crystal, symmetry, method, result
RaCeO3, "Imma, orthorhombic", r2SCAN + spin-orbit coupling, spin-orbit split-off energy 0.56 eV; valence-band spin splitting Δ_v 0.00 meV; spin-splitting parameter α of the valence band 0.00 eV Å; CB spin splitting 0.00 meV; spin-splitting strength α in the conduction band 0.00 eV Å
LaY2In3O9, P63, HSE06 hybrid DFT, theoretical minimum vertical gap between the valence and conduction bands 3.86 eV; calculated density 6.17 g/cm^3; energy relative to competing phases 1 meV per atom